When C5H5BBrF4N [C2/c] is calculated with HSE06, the calculated band gap is 4.8 eV.

We ran r2SCAN on MnAlB [C2/m] and found that its cell volume per atom is 10 Å^3/atom.

When SrYAgSeTe2 [Cmcm] is calculated with WC (remark: doubtful: it includes the strain energy of another functional's geometry), the formation energy per atom is -1.3 eV/atom.

When nitrogen in an interstitial position in melt-quenched amorphous InGaZnO4 (mean over sites) is calculated with HSE06 (remark: this method failed its lab check; a learned potential made the glass), the ε(+/0) − E_v is 1.95 eV, the E_c − ε(+/0) is 0.74 eV, the ε(0/-) − E_v is 2.41 eV, the E_c − ε(0/-) is 0.28 eV, the ε(+/-) − E_v is 2.18 eV and the E_c − ε(+/-) is 0.51 eV.

We ran r2SCAN+rVV10 on Mg2ZnCl6 [P-31m] and found that its effective mass of holes in the a–b plane is 3.4 m0 and its m*_h,∥c is 2.1 m0.

We ran r2SCAN+rVV10 on amorphous La2O3–HfO2 (60 mol% La2O3, 40 mol% HfO2) (remark: a learned potential made the glass) and found that its volumetric mass density is 7.00 g/cm³.

When Li2OsO4 [P-1] is calculated with r2SCAN, the electron mass 11° off the [1−1−1] direction is 4.9 m0, the electron mass 21° off the [101] direction is 9.8 m0 and the effective electron mass along a direction 18° from [010] is 11 m0.

When Ag2SiS3(10-1) (P2_1/c)/ScAl3C3(0001) (P6_3/mmc) is calculated with r2SCAN+rVV10, the work of interfacial separation is 1.14 J/m^2 and the closest atomic contact across the interface is 2.33 Å.

When V_S in CdAlSbS [R3m] is calculated with r2SCAN+rVV10 with HSE06 band edges, the ε(0/-) − E_v is 1.01 eV and the E_c − ε(0/-) is 0.03 eV.

We ran HSE06 on YGaAl2 [P4/mmm] and found that its calculated band gap is 0.0 eV.

When the (010) surface of Be6In5Al7Si6N24 [P1] is calculated with r2SCAN (remark: may be polar), the γ_surf is 1.9 J/m^2.

We ran r2SCAN on the ErGa2/Ge(001) interface and found that its interface energy E_int is 0.32 J/m^2.

When PuSbI6 [C2] is calculated with r2SCAN+rVV10, the cohesion energy is 2.78 eV/atom, the crystal density is 5.43 g/cm³ and the SOC-corrected formation energy is -0.854 eV/atom.

When ZnGaSnSb3 [Imm2] (at 300 K) is calculated with r2SCAN+rVV10, the median phonon mean free path for heat conduction is 150 nm, the median v_g (heat carriers) is 2.0 km/s and the median heat-carrier lifetime is 76 ps.

We ran r2SCAN on Sc4Rh3Pd [P4/mmm] and found that its reflectivity (450 nm) is 28 %, its reflectivity (550 nm) is 45 %, its reflectivity (633 nm) is 56 % and its reflectivity (650 nm) is 57 %.

We ran PBEsol on Ti5SnGa2O2 [Amm2] (remark: without LO-TO splitting) and found that its ω_max(Γ) is 546 cm^-1.